We ran r²SCAN+rVV10 on the P6/mmm NbAu$_{2}$ (10$\bar{1}$1)/Im$\bar{3}$m W (110) interface and found that its work per unit area to separate the interface into two free surfaces is 4.73 J m-2, its shortest film–substrate distance is 2.65 angstrom and its contact potential difference (CPD) is -0.0584 eV.
When ordered Hf$_{0.5}$Ti$_{0.5}$O$_{2}$ (P2/c) is calculated with r2SCAN, the average phonon frequency of the Hf atoms is 147 cm-1, the average phonon frequency of the Ti atoms is 337 cm-1 and the average phonon frequency of the O atoms is 464 cm-1.
When Ga$_{3}$Rh$_{2}$Ca (P6/mmm) is calculated with r2SCAN, the 3d-projected local density of states at the Fermi level per eV per calcium atom is 0.24, the 4d-projected local density of states at the Fermi level per eV per rhodium atom is 0.81, the 4s-projected local density of states at the Fermi level per eV per gallium atom is 0.036 and the 4p-projected local density of states at the Fermi level per eV per gallium atom is 0.45.
We ran HSE06 on AuPd$_{6}$Ba$_{2}$Sb (C2/m) and found that its calculated band gap with SOC is 0.00 eV.
We ran r²SCAN+U+rVV10 on MnH10C8O12 (P-1, #2) and found that its second-order elastic constant C$_{45}$ is -4.0 GPa, its second-order elastic constant C$_{46}$ is 0.0 GPa and its second-order elastic constant C$_{56}$ is 4.1 GPa.
We ran r2SCAN on ScBa$_{2}$TeO$_{6}$ (Fm$\bar{3}$m) and found that its magnetic moment is 0.0 μB/atom.
We ran LAK on ScTaO4 (Pnc2) (remark: doubtful: it includes the strain energy of another functional's geometry) and found that its formation energy per atom is -3.6 eV per atom.
We ran r²SCAN+U+rVV10 on MgCrC$_{2}$O$_{6}$ (P2$_{1}$/c) and found that its magnetic moment is 0.0 μB/atom.
When Mg$_{3}$Ba$_{2}$H$_{10}$ (C2/m) (temp. 600 K) is calculated with r2SCAN, the frequency at 50% cumulative lattice thermal conductivity for 100 nm grains is 53 cm-1 and the frequency at 90% cumulative lattice thermal conductivity for 100 nm grains is 352 cm-1.
We ran r²SCAN+rVV10 on the (110) surface of Y4Mo4O11 (Pbam) (remark: may be polar) and found that its specific surface energy is 1.9 J m-2.
We ran r²SCAN+rVV10 on C$_{13}$H$_{32}$Br$_{2}$N$_{2}$O$_{2}$ (P1) and found that its modulus of rigidity (G) is 5.1 GPa, its Young's modulus is 13.3 GPa, its ν is 0.31, its calculated density is 1.54 g/cm3, its bulk modulus −V(∂P/∂V) is 11.3 GPa and its A^U is 0.85.
We ran r²SCAN+U on MnFr$_{3}$F$_{6}$ (I4/mmm) and found that its volume magnetization μ$_{0M}$ is 0.21 T.
When holes in ZrPdGe (Pnma) is calculated with r²SCAN+SOC (remark: The undoped crystal's own electrons and holes change the coefficient by 10 μV/K or more up to 10²⁰ per cm³ at 300 K, up to 10²¹ at 600 K and up to 10²¹ at 900 K, and the second set's often at heavier doping and lower temperature too. Those values, of which some even have their sign reversed, hang on the overlap, and on giving electrons and holes the same relaxation time. HSE06 gives these bands no gap), the maximum power factor per unit relaxation time (PF/τ) at 300 K is 11 ×10¹⁰ W/(m K² s), the maximum power factor per unit relaxation time (PF/τ) at 600 K is 19 ×10¹⁰ W/(m K² s) and the maximum power factor per unit relaxation time (PF/τ) at 900 K is 15 ×10¹⁰ W/(m K² s).
When Ta2WMo6 (C2/m) is calculated with r2SCAN, the Ta 5d electron count per atom (filled states) is 3.9, the occupied Ta 5d band centre relative to E$_{F}$ is -2.53 eV, the W 5d electron count per atom (filled states) is 4.9, the occupied W 5d band centre relative to E$_{F}$ is -2.72 eV, the Mo 4d electron count per atom (filled states) is 5.2 and the occupied Mo 4d band centre relative to E$_{F}$ is -2.68 eV.
When GaMnCsF$_{7}$ (C2) is calculated with r²SCAN+U, the formation energy per atom is -2.9 eV per atom.
We ran r2SCAN on scheelite-type NdAsO$_{4}$ and found that its average on-site harmonic force constant for neodymium is 213 N/m, its average on-site harmonic force constant for arsenic is 755 N/m and its average on-site harmonic force constant for oxygen is 256 N/m.